Simulation summary

rhombohedral Be3PN (R3c) / r²SCAN / conventional cell volume (hexagonal axes, 30 atoms) 270.6 Å³
orthorhombic NiMnO2 (Cmmm) / SevenNet-0 (machine-learned potential) / volume of the unit cell 167.8 Å³ / number of atoms in the cell 16
monoclinic ZnCa2N2 (C2/m) / PET-OMat-S (machine-learned potential) / cell volume V 334.0 Å³ / number of formula units Z 4 / volume per atom 16.70 Å³
orthorhombic BeMo (Cmcm) / r²SCAN / unit cell volume (Z = 4) 92.40 Å³
monoclinic Zr4AsSe5 (C2/m) / GGA-PBEsol / unit-cell volume 455.6 Å³ / number of atoms in the cell 20
tetragonal In2AsSb (P-4m2) / GGA-PBE / unit cell volume 133.3 Å³ / number of formula units Z 1
trigonal MnSrTeO6 (P312) / HSE / conventional cell volume (9 atoms) 120.6 Å³
orthorhombic Al3RhY (Pnma) / r²SCAN / cell volume V (20 atoms) 372.0 Å³
tetragonal Al5Rh2Ru3 (P4/mmm) / GGA-PBEsol / unit cell volume 131.5 Å³ / number of atoms in the cell 10
tetragonal diindium pentatelluride (In2Te5) (I4/m) / MACE-MPA-0 (machine-learned potential) / volume of the unit cell 515.1 Å³ / number of formula units Z 2
hexagonal tungsten(IV) sulfide (WS2) (P63/mmc) / vdW-DF / cell volume (Z = 2) 119.3 Å³
monoclinic Ba2GeSe4 (P21/m) / r²SCAN / unit cell volume 441.9 Å³ / number of formula units Z 2